{"compound": "Ca2AuP2", "space_group": "P4/mbm", "method": "r²SCAN", "width of the middle 80% of the filled Au d states [eV]": 2.09}